According to r²SCAN+rVV10 with HSE06 band edges, Ag on Cd's site in wurtzite CdSe (space group P63mc) (in the growth that favours it most) (remark: further charges may be stable) has a formation energy with Fermi level at valence band top (charge 0) of 0.80 eV and a formation energy with Fermi level at valence band top (charge -1) of 1.44 eV.
At the r²SCAN+rVV10 with HSE06 band edges level, As substituting for Ge (As_Ge) in ordered GeSe0.875S0.125 (space group P-1) (site 2i at 0.35 0.46 0.12, in the growth that favours it most) shows a formation energy with Fermi level at valence band top (charge +1) of 0.30 eV, a formation energy with Fermi level at valence band top (charge 0) of 1.36 eV and a formation energy with Fermi level at valence band top (charge -1) of 2.05 eV.
According to r²SCAN with HSE06 band edges, Al on Ti's site in Pb5Zr4TiO15 (space group Cm) (in the growth that favours it most) (remark: further charges may be stable) has a formation energy with Fermi level at valence band top (charge -1) of 2.09 eV.
According to r²SCAN+rVV10 with HSE06 band edges, Sn substituting for In (Sn_In) in InBa2SbSe5 (space group Cmc21) (in the growth that favours it most) (remark: further charges may be stable; By its imaginary polar vibration the perfect crystal would distort at 0 K, and these numbers are for the undistorted form) has a formation energy with Fermi level at valence band top (charge +1) of -0.65 eV, a formation energy with Fermi level at valence band top (charge 0) of 0.45 eV and a formation energy with Fermi level at valence band top (charge -1) of 1.50 eV.
At the r²SCAN with HSE06 band edges level, antisite S on the Zn sublattice (S_Zn) in ordered Hg0.5Zn0.5S (space group Pmn21) (in the growth that favours it most) shows a formation energy with Fermi level at valence band top (charge +2) of 1.12 eV, a formation energy with Fermi level at valence band top (charge +1) of 1.14 eV, a formation energy with Fermi level at valence band top (charge 0) of 1.62 eV, a formation energy with Fermi level at valence band top (charge -1) of 2.90 eV and a formation energy with Fermi level at valence band top (charge -2) of 3.96 eV.
At the r²SCAN+rVV10 with HSE06 band edges level, interstitial Mo in 2H-MoSe2 (space group P63/mmc) (in the growth that favours it most) (remark: further charges may be stable; The perfect crystal gains by a distortion that a defect or a carrier set off in another calculation, so it is probably unstable at 0 K, and these numbers are for the undistorted form) shows a formation energy with Fermi level at valence band top (charge +4) of 1.31 eV, a formation energy with Fermi level at valence band top (charge +3) of 1.17 eV, a formation energy with Fermi level at valence band top (charge +2) of 1.29 eV, a formation energy with Fermi level at valence band top (charge +1) of 2.05 eV and a formation energy with Fermi level at valence band top (charge -4) of 9.84 eV.
At the r²SCAN with HSE06 band edges level, N substituting for O (N_O) in Ga6Sr5O14 (space group P21/c) (site 4e at 0.34 0.24 0.64, in the growth that favours it most) shows a formation energy with Fermi level at valence band top (charge +3) of -0.74 eV, a formation energy with Fermi level at valence band top (charge 0) of 2.11 eV and a formation energy with Fermi level at valence band top (charge -1) of 4.69 eV.
According to r²SCAN with HSE06 band edges, Dy substituting for La (Dy_La) in orthorhombic perovskite lanthanum yttrium oxide (in the growth that favours it most) (remark: further charges may be stable) has a formation energy with Fermi level at valence band top (charge 0) of 0.59 eV.
At the r²SCAN with HSE06 band edges level, F on O's site in BaSr4Au2O8 (space group I4/mmm) (in the growth that favours it most) shows a formation energy with Fermi level at valence band top (charge +1) of -0.15 eV, a formation energy with Fermi level at valence band top (charge 0) of 1.71 eV and a formation energy with Fermi level at valence band top (charge -1) of 3.30 eV.
According to r²SCAN+rVV10 with HSE06 band edges, Tb substituting for W (Tb_W) in tungsten oxytetrabromide (space group I4) (in equilibrium with the phases into which the crystal would decompose) (remark: further charges may be stable) has a formation energy with Fermi level at valence band top (charge 0) of 5.00 eV, a formation energy with Fermi level at valence band top (charge -1) of 5.22 eV, a formation energy with Fermi level at valence band top (charge -2) of 6.66 eV and a formation energy with Fermi level at valence band top (charge -3) of 8.41 eV.
At the r²SCAN with HSE06 band edges level, K substituting for Ba (K_Ba) in Sc2BaSi3O10 (space group P21/m) (in the growth that favours it most) (remark: further charges may be stable) shows a formation energy with Fermi level at valence band top (charge 0) of 1.51 eV and a formation energy with Fermi level at valence band top (charge -1) of 2.93 eV.
According to r²SCAN with HSE06 band edges, O substituting for Sb (O_Sb) in Rh3Pa3Sb4 (space group I-43d) (in the growth that favours it most) has a formation energy with Fermi level at valence band top (charge +1) of 3.09 eV, a formation energy with Fermi level at valence band top (charge -1) of 3.96 eV, a formation energy with Fermi level at valence band top (charge -2) of 4.49 eV and a formation energy with Fermi level at valence band top (charge -3) of 5.49 eV.
According to r²SCAN with HSE06 band edges, a Mg vacancy defect (Vac_Mg) in magnesium nitride (space group Ia-3) (in the growth that favours it most) has a formation energy with Fermi level at valence band top (charge +4) of 2.90 eV, a formation energy with Fermi level at valence band top (charge +3) of 3.14 eV, a formation energy with Fermi level at valence band top (charge +2) of 3.94 eV, a formation energy with Fermi level at valence band top (charge 0) of 4.63 eV, a formation energy with Fermi level at valence band top (charge -1) of 5.78 eV and a formation energy with Fermi level at valence band top (charge -2) of 7.44 eV.